{"compound": "Sc₂Ni₄GaSi₃", "space_group": "No. 115", "method": "r²SCAN", "energy above hull [meV/atom]": 22, "cohesive energy [eV/atom]": 5.10, "states at Fermi level [per eV per atom]": 0.56, "unenhanced Sommerfeld coefficient [mJ/(mol K²)]": 13.2, "density [g/cm³]": 5.71}
{"compound": "PdTe₅", "space_group": "No. 10", "method": "PBEsol+DMFT at 600 K with a fixed double counting", "magnetic ions' share of the states at the poorer edge of the gap by DMFT, taken as 0 if there is no gap or a wide band sets it [%]": 0.00, "electronic heat capacity coefficient by DMFT [mJ/(mol K²)]": 6.12}
{"compound": "Zn3BeSe4", "space_group": "I-42m", "method": "r²SCAN", "isochoric heat capacity (50 K) [J/(mol K)]": 56.0, "isochoric heat capacity (100 K) [J/(mol K)]": 117.6, "isochoric heat capacity (200 K) [J/(mol K)]": 166.4, "isochoric heat capacity (298 K) [J/(mol K)]": 182.4, "isochoric heat capacity (600 K) [J/(mol K)]": 195.2, "isochoric heat capacity (1000 K) [J/(mol K)]": 197.6}
{"compound": "wurtz-stannite AgCd₂GaS₄", "method": "r²SCAN", "isochoric heat capacity (50 K) [J/(mol K)]": 68.0, "isochoric heat capacity (100 K) [J/(mol K)]": 117.6, "isochoric heat capacity (200 K) [J/(mol K)]": 167.2, "isochoric heat capacity (298 K) [J/(mol K)]": 183.2, "isochoric heat capacity (600 K) [J/(mol K)]": 195.2, "isochoric heat capacity (1000 K) [J/(mol K)]": 197.6}
{"compound": "C40 VSi₂", "space_group": "No. 180", "experiment": "Sommerfeld coefficient 6.06 mJ/(mol K²) (low-temperature specific heat)", "method": "PBEsol+DMFT", "electronic heat capacity coefficient γ [mJ/(mol K²)]": 6.960}
{"compound": "Zr₃Fe₃CuGe₂", "space_group": "No. 189", "method": "r²SCAN", "energy above hull [meV/atom]": 73, "cohesive energy [eV/atom]": 5.18, "states at Fermi level [per eV per atom]": 0.36, "unenhanced Sommerfeld coefficient [mJ/(mol K²)]": 7.65, "density [g/cm³]": 7.39}
{"compound": "MnPd₃Zn₂", "space_group": "No. 65", "method": "r²SCAN", "energy above hull [meV/atom]": 6, "cohesive energy [eV/atom]": 3.65, "states at Fermi level [per eV per atom]": 0.20, "unenhanced Sommerfeld coefficient [mJ/(mol K²)]": 2.82, "density [g/cm³]": 9.83}
{"compound": "Ta2VFe2Co", "space_group": "C2/m", "method": "PBEsol+DMFT", "electronic heat capacity coefficient γ [mJ/(mol K²)]": 31.614}
{"compound": "RhPd3In4", "space_group": "P4/mmm", "method": "r²SCAN", "energy above hull [meV/atom]": 13, "cohesive energy [eV/atom]": 3.96, "states at Fermi level [per eV per atom]": 0.36, "unenhanced Sommerfeld coefficient [mJ/(mol K²)]": 6.80, "density [g/cm³]": 10.64}
{"compound": "Y₂Co₃NiGe₄", "space_group": "No. 115", "method": "r²SCAN", "energy above hull [meV/atom]": 59, "cohesive energy [eV/atom]": 4.80, "states at Fermi level [per eV per atom]": 0.64, "unenhanced Sommerfeld coefficient [mJ/(mol K²)]": 15.1, "density [g/cm³]": 7.46}
{"compound": "LiN₂", "space_group": "No. 166", "method": "r²SCAN, harmonic", "ratio of the lowest phonon gap's upper edge to its lower (1 if there is no gap) by r2SCAN": 3.8, "zero-point energy by r2SCAN [meV per atom]": 88.5, "vibrational entropy at 298 K by r2SCAN [J/(mol K)]": 50.7}
{"compound": "Zr3Mn2In", "space_group": "P4/mmm", "method": "r²SCAN", "energy above hull [meV/atom]": 106, "cohesive energy [eV/atom]": 4.48, "states at Fermi level [per eV per atom]": 0.82, "unenhanced Sommerfeld coefficient [mJ/(mol K²)]": 11.64, "density [g/cm³]": 6.86}
{"compound": "amorphous 26.7Nb₂O₅-26La₂O₃-47.3ZrO₂ (mol%)", "method": "r²SCAN+rVV10", "remark": "a learned potential made the glass", "vibrational entropy at 300 K [k_B per atom]": 2.56, "zero-point energy [meV/atom]": 64.3}
{"compound": "a-As₃₀Ge₂₆Te₄₄", "method": "r²SCAN+rVV10", "remark": "a learned potential made the glass", "vibrational entropy at 300 K [k_B per atom]": 5.26, "zero-point energy [meV/atom]": 23.3}
{"compound": "CoNi₃Al₃", "space_group": "No. 44", "method": "PBEsol+DMFT", "electronic heat capacity coefficient γ [mJ/(mol K²)]": 27.125}
{"compound": "Y4Zn2GaAl", "space_group": "R-3m", "method": "r²SCAN", "energy above hull [meV/atom]": 14, "cohesive energy [eV/atom]": 3.72, "states at Fermi level [per eV per atom]": 0.56, "unenhanced Sommerfeld coefficient [mJ/(mol K²)]": 10.64, "density [g/cm³]": 5.29}
{"compound": "LiSO3Cl", "space_group": "C2/m", "method": "r²SCAN+rVV10", "isochoric heat capacity (50 K) [J/(mol K)]": 31.2, "isochoric heat capacity (100 K) [J/(mol K)]": 52.2, "isochoric heat capacity (200 K) [J/(mol K)]": 84.0, "isochoric heat capacity (298 K) [J/(mol K)]": 103.8, "isochoric heat capacity (600 K) [J/(mol K)]": 130.2, "isochoric heat capacity (1000 K) [J/(mol K)]": 141.6}
{"compound": "Ni₂N", "space_group": "No. 123", "method": "PBEsol, harmonic, at constant volume", "harmonic heat capacity at 298 K by PBEsol [J/(mol K)]": 61.2}
{"compound": "Ca₈CuSn₂", "space_group": "No. 12", "method": "r²SCAN", "energy above hull [meV/atom]": 63, "cohesive energy [eV/atom]": 2.84, "states at Fermi level [per eV per atom]": 0.48, "unenhanced Sommerfeld coefficient [mJ/(mol K²)]": 12.4, "density [g/cm³]": 2.96, "formation energy with spin-orbit coupling [eV/atom]": -0.378}
{"compound": "ZrFe", "space_group": "No. 63", "method": "r²SCAN", "energy above hull [meV/atom]": 171, "cohesive energy [eV/atom]": 5.16, "states at Fermi level [per eV per atom]": 0.94, "unenhanced Sommerfeld coefficient [mJ/(mol K²)]": 4.42, "density [g/cm³]": 6.97}
{"compound": "CeHf₃O₈", "space_group": "No. 1", "method": "r²SCAN, quasi-harmonic to first order, at constant pressure, with the electrons' part, if any", "heat capacity at constant pressure at 300 K by r2SCAN [J/(mol K)]": 236}
{"compound": "SmCo12B6", "space_group": "R-3m", "method": "r²SCAN", "energy above hull [meV/atom]": 8, "states at Fermi level [per eV per atom]": 0.56, "unenhanced Sommerfeld coefficient [mJ/(mol K²)]": 25.1, "density [g/cm³]": 8.20, "net moment without 4f moments [μB per formula unit]": 9.58}
{"compound": "Ti2V3Si4", "space_group": "P21/c", "method": "PBEsol+DMFT", "electronic heat capacity coefficient γ [mJ/(mol K²)]": 12.222}
{"compound": "TiIn", "space_group": "No. 123", "system": "same cell size and shape as MnIn", "method": "PBEsol+DMFT", "electronic heat capacity coefficient γ [mJ/(mol K²)]": 4.288}